Task: estimate the PBEsol result for CdAl4SbAs3Se (space group Pm, No. 6).
Answer: unit cell volume 500.6 Å³ and number of formula units Z 2

Task: estimate the MACE-MPA-0+D3(BJ) (machine-learned potential) result for Cd2SSe (space group R3m, No. 160).
Answer: unit cell volume (hexagonal axes) 649.6 Å³ and number of formula units Z 6

Q: What does LDA give for LaYSeP (space group R3m, No. 160)?
A: The unit cell volume (hexagonal axes) is 290.9 Å³, the number of formula units Z is 3 and the volume per atom is 24.24 Å³.

Task: estimate the HSE06 result for SnGeO4 (space group I-4, No. 82).
Answer: unit cell volume (12 atoms) 234.2 Å³

Task: estimate the r2SCAN result for RaPt2 (space group Fd-3m, No. 227).
Answer: unit cell volume 534.7 Å³ and number of atoms in the cell 24

Task: estimate the PET-OMAD-S (machine-learned potential) result for Pb3As4 (space group P-43m).
Answer: unit cell volume 194.2 Å³ and number of formula units Z 1

Task: estimate the r2SCAN result for Ba4Nb2O9 (space group P-3m1).
Answer: unit cell volume (15 atoms) 254.2 Å³

Q: What does HSE06 give for TaRuAu (space group I4mm, No. 107)?
A: The unit cell volume (6 atoms) is 97.38 Å³.